Computed values

[r2SCAN] tetragonal Sr-Ir compound Sr4Ir (#141): energy above hull (E_hull) = 15 meV per atom, cohesion energy = 3.04 eV per atom, DOS(E_F) = 0.61 per eV per atom, band-structure Sommerfeld coefficient γ_band = 7.15 mJ/(mol K²), theoretical density = 4.37 g/cm³, SOC-corrected formation energy = -0.152 eV per atom
[r2SCAN] rhombohedral Ni-Ag-Zn compound Ni3AgZn4 (#166): energy above hull (E_hull) = 74 meV per atom, cohesion energy = 2.97 eV per atom, DOS(E_F) = 0.47 per eV per atom, band-structure Sommerfeld coefficient γ_band = 8.88 mJ/(mol K²), theoretical density = 9.02 g/cm³
[r²SCAN+U+rVV10] monoclinic chromium iodide (CrI3) (#12): phonon entropy at 50 K = 34.0 J/(mol K), phonon entropy at 100 K = 78.0 J/(mol K), phonon entropy at 200 K = 137.6 J/(mol K), phonon entropy at 298 K = 175.2 J/(mol K), phonon entropy at 600 K = 243.6 J/(mol K), phonon entropy at 1000 K = 294.4 J/(mol K) [experimental value: CrI3 (phase not stated): standard entropy = 199.58 J/(mol K) (298 K)]
[r2SCAN] orthorhombic V-Ir-Pd compound V2Ir5Pd (#38): energy above hull (E_hull) = 56 meV per atom, cohesion energy = 6.58 eV per atom, DOS(E_F) = 0.51 per eV per atom, band-structure Sommerfeld coefficient γ_band = 9.60 mJ/(mol K²), theoretical density = 17.54 g/cm³, SOC-corrected formation energy = -0.450 eV per atom
[r²SCAN+U] MnPtIrO6 (P-31c): energy above hull (E_hull) = 127 meV per atom, DOS(E_F) = 0.26 per eV per atom, band-structure Sommerfeld coefficient γ_band = 5.49 mJ/(mol K²), theoretical density = 8.99 g/cm³, SOC-corrected formation energy = -1.100 eV per atom
[r2SCAN] monoclinic La-Mg-Al compound La8Mg2Al (#12): energy above hull (E_hull) = 47 meV per atom, cohesion energy = 3.60 eV per atom, DOS(E_F) = 1.03 per eV per atom, band-structure Sommerfeld coefficient γ_band = 26.7 mJ/(mol K²), theoretical density = 5.32 g/cm³
[r2SCAN] hexagonal Mo5Ge3C (#193): isochoric heat capacity C_V at T = 50 K = 40.5 J/(mol K), isochoric heat capacity C_V at T = 100 K = 115.2 J/(mol K), isochoric heat capacity C_V at T = 200 K = 178.2 J/(mol K), isochoric heat capacity C_V at T = 298 K = 199.8 J/(mol K), isochoric heat capacity C_V at T = 600 K = 217.8 J/(mol K), isochoric heat capacity C_V at T = 1000 K = 222.3 J/(mol K)
[r²SCAN, harmonic, at constant volume] In2TeS4 (I4/m): isochoric heat capacity at 298 K from r2SCAN harmonic lattice dynamics = 161.7 J/(mol K)
[r2SCAN] orthorhombic Ba-Mg-Al compound Ba6MgAl2 (#71): energy above hull (E_hull) = 49 meV per atom, cohesion energy = 2.43 eV per atom, DOS(E_F) = 0.72 per eV per atom, band-structure Sommerfeld coefficient γ_band = 15.21 mJ/(mol K²), theoretical density = 3.51 g/cm³
[r²SCAN, harmonic] tetragonal Ga2TeSe2 (#109): DFT (r2SCAN) vibrational entropy at T = 298 K = 194.0 J/(mol K), highest Γ-point phonon frequency without LO-TO splitting (r2SCAN) = 285 cm⁻¹, r²SCAN minimum phonon frequency (negative if imaginary, otherwise set to 0) = 0 cm⁻¹, r2SCAN frequency of the lowest optical mode at Γ (negative values denote imaginary frequencies) = 45 cm⁻¹, first moment of the normalized r2SCAN phonon density of states = 148 cm⁻¹, zero-point energy (ZPE) calculated with r2SCAN = 27.6 meV per atom
[PBEsol+DMFT] tetragonal ordered Hf0.5Ti0.5Ag (#99): Sommerfeld coefficient = 3.032 mJ/(mol K²)
[r²SCAN+rVV10] BiP (C2/m): energy above hull (E_hull) = 53 meV per atom, cohesion energy = 2.99 eV per atom, DOS(E_F) = 0.13 per eV per atom, band-structure Sommerfeld coefficient γ_band = 0.60 mJ/(mol K²), theoretical density = 7.36 g/cm³, SOC-corrected formation energy = 0.074 eV per atom
[r2SCAN] tetragonal ordered In0.125Ga0.875 (#139): energy above hull (E_hull) = 141 meV per atom, cohesion energy = 2.64 eV per atom, DOS(E_F) = 0.34 per eV per atom, band-structure Sommerfeld coefficient γ_band = 0.81 mJ/(mol K²), theoretical density = 6.59 g/cm³
[r2SCAN] tetragonal Sr-Mg-Au-In compound SrMgAu2In (#119): energy above hull (E_hull) = 25 meV per atom, cohesion energy = 3.22 eV per atom, DOS(E_F) = 0.52 per eV per atom, band-structure Sommerfeld coefficient γ_band = 6.05 mJ/(mol K²), theoretical density = 8.54 g/cm³, SOC-corrected formation energy = -0.682 eV per atom
[r2SCAN] tetragonal Ta-Nb-Pd compound TaNb2Pd (#99): energy above hull (E_hull) = 82 meV per atom, cohesion energy = 6.35 eV per atom, DOS(E_F) = 1.00 per eV per atom, band-structure Sommerfeld coefficient γ_band = 9.40 mJ/(mol K²), theoretical density = 11.39 g/cm³, SOC-corrected formation energy = -0.122 eV per atom
[PBEsol+DMFT] tetragonal iron antimonide (FeSb2) (#140): Sommerfeld coefficient = 64.35 mJ/(mol K²)
[r2SCAN] rhombohedral La-Co-Rh-Pt compound La6CoRh2Pt (#146): energy above hull (E_hull) = 81 meV per atom, cohesion energy = 5.05 eV per atom, DOS(E_F) = 0.71 per eV per atom, band-structure Sommerfeld coefficient γ_band = 16.7 mJ/(mol K²), theoretical density = 7.33 g/cm³, SOC-corrected formation energy = -0.554 eV per atom
[PBEsol+DMFT] VFe5C2 (P21): Sommerfeld coefficient = 68.048 mJ/(mol K²)
[r2SCAN] Sc4PTe2Se (P2/m): energy above hull (E_hull) = 26 meV per atom, cohesion energy = 4.91 eV per atom, DOS(E_F) = 0.49 per eV per atom, band-structure Sommerfeld coefficient γ_band = 9.12 mJ/(mol K²), theoretical density = 5.05 g/cm³, SOC-corrected formation energy = -1.582 eV per atom
[r²SCAN+rVV10] amorphous 83In2O3–5.7Al2O3–11.3SiO2 (mol%) (remark: a learned potential made the glass): vibrational entropy S_vib at 300 K = 2.59 k_B per atom, ZPVE = 64.4 meV per atom
[PET-OMAD-S (machine-learned potential)] tetragonal scandium silver telluride (ScAgTe2) (#113): S(298.15 K) = 170.68 J/(mol K)
[r2SCAN] Ca4InGa (C2/c): energy above hull (E_hull) = 58 meV per atom, cohesion energy = 2.66 eV per atom, DOS(E_F) = 0.50 per eV per atom, band-structure Sommerfeld coefficient γ_band = 7.08 mJ/(mol K²), theoretical density = 3.00 g/cm³
[PET-OMAD-S (machine-learned potential)] monoclinic ordered In0.75Ga0.25N (#8): linear CTE α_avg (300 K) = 4.138 ppm/K, thermodynamic Grüneisen parameter γ_th at 300 K = 0.772, C_p(300 K) = 38.80 J/(mol K), S(298.15 K) = 43.78 J/(mol K)
[r2SCAN] Nb3MoRu (Cmcm): energy above hull (E_hull) = 0.0 meV per atom, cohesion energy = 6.50 eV per atom, DOS(E_F) = 0.43 per eV per atom, band-structure Sommerfeld coefficient γ_band = 5.10 mJ/(mol K²), theoretical density = 9.53 g/cm³
[r2SCAN] SrAu2Sn2 (P21/m): energy above hull (E_hull) = 0.0 meV per atom, cohesion energy = 3.62 eV per atom, DOS(E_F) = 0.39 per eV per atom, band-structure Sommerfeld coefficient γ_band = 4.60 mJ/(mol K²), theoretical density = 9.48 g/cm³, SOC-corrected formation energy = -0.598 eV per atom
[r2SCAN] rhombohedral calcium lanthanum tin oxide (CaLa2SnO6) (#148): phonon entropy at 50 K = 24 J/(mol K), phonon entropy at 100 K = 72 J/(mol K), phonon entropy at 200 K = 165 J/(mol K), phonon entropy at 298 K = 240 J/(mol K), phonon entropy at 600 K = 396 J/(mol K), phonon entropy at 1000 K = 519 J/(mol K)
[r2SCAN] Fe2SnP (Pmmn): energy above hull (E_hull) = 79 meV per atom, cohesion energy = 4.16 eV per atom, DOS(E_F) = 0.48 per eV per atom, band-structure Sommerfeld coefficient γ_band = 4.52 mJ/(mol K²), theoretical density = 7.27 g/cm³, SOC-corrected formation energy = -0.165 eV per atom
[PET-MAD, harmonic, at constant volume, on a structure that the potential relaxed and DFT didn't] monoclinic calcium hafnium oxide (Ca3HfO5) (#14): harmonic heat capacity at 298 K by a learned potential = 181.8 J/(mol K)
[PBEsol, harmonic] Zr2BeGeTe (P-6m2), element: Ge: PBEsol first phonon gap edge ratio (upper/lower, 1 if gapless) = 1.28, PBEsol zero-point energy = 44.8 meV per atom, vibrational entropy at 298 K (PBEsol) = 136.5 J/(mol K), phonon band centre of the Ge sublattice (DFT-PBEsol) = 208 cm⁻¹, mean force constant of Ge (PBEsol) = 223 N/m, Ge RMS thermal displacement per Cartesian direction at 0 K from PBEsol = 0.036 Å
[r2SCAN] rhombohedral Eu-Cu-In compound EuCu5In (#166): energy above hull (E_hull) = 6 meV per atom, cohesion energy = 3.62 eV per atom, DOS(E_F) = 0.45 per eV per atom, band-structure Sommerfeld coefficient γ_band = 7.49 mJ/(mol K²), theoretical density = 8.76 g/cm³
[r²SCAN+U] monoclinic silver manganese oxide (AgMn3O8) (#12): phonon entropy at 50 K = 18 J/(mol K), phonon entropy at 100 K = 62 J/(mol K), phonon entropy at 200 K = 160 J/(mol K), phonon entropy at 298 K = 241 J/(mol K), phonon entropy at 600 K = 419 J/(mol K), phonon entropy at 1000 K = 564 J/(mol K)
[r2SCAN] orthorhombic Mg-In-Ga compound Mg6InGa5 (#71): energy above hull (E_hull) = 45 meV per atom, cohesion energy = 2.36 eV per atom, DOS(E_F) = 0.33 per eV per atom, band-structure Sommerfeld coefficient γ_band = 9.2 mJ/(mol K²), theoretical density = 4.40 g/cm³